DFT results

With PET-OMat-S (machine-learned potential), we obtain for CdRhCl6 in R-3, No. 148 a volume of the conventional unit cell (hexagonal axes, Z = 3) of 564.8 Å³.